Calculated properties

Calculations on ZrZnGe [Pnma] with r2SCAN yield a 4d orbital population per Zr atom (occupied states) of 3.4, a normalized first moment of the occupied Zr 4d projected density of states about EF of -2.40 eV, a 3d orbital population per Zn atom (occupied states) of 9.9, a normalized first moment of the occupied Zn 3d projected density of states about EF of -8.16 eV, a 4s orbital population per Ge atom (occupied states) of 1.4 and a normalized first moment of the occupied Ge 4s projected density of states about EF of -9.80 eV.

Calculations on CsPdPu2S4 [Cmcm] with r2SCAN yield a 5p orbital population per Cs atom (occupied states) of 6.0, a normalized first moment of the occupied Cs 5p projected density of states about EF of -8.50 eV, a 4d orbital population per Pd atom (occupied states) of 9.1, a normalized first moment of the occupied Pd 4d projected density of states about EF of -2.59 eV, a 6d orbital population per Pu atom (occupied states) of 2.1 and a 5f orbital population per Pu atom (occupied states) of 5.3.

Calculations on BiSbO4 [Cmcm] with r2SCAN yield a 6s orbital population per Bi atom (occupied states) of 1.8, a band center ε_6s − E_VBM of occupied Bi states of -8.27 eV, a 6p orbital population per Bi atom (occupied states) of 1.3, a band center ε_6p − E_VBM of occupied Bi states of -3.64 eV, a 5s orbital population per Sb atom (occupied states) of 0.6 and a band center ε_5s − E_VBM of occupied Sb states of -8.54 eV.

With r2SCAN, we obtain for RbPbPdF6 [Imma] a 4p orbital population per Rb atom (occupied states) of 6.0, a band center ε_4p − E_VBM of occupied Rb states of -8.79 eV, a 6s orbital population per Pb atom (occupied states) of 1.9, a band center ε_6s − E_VBM of occupied Pb states of -5.25 eV, a 6p orbital population per Pb atom (occupied states) of 0.6 and a band center ε_6p − E_VBM of occupied Pb states of -3.91 eV.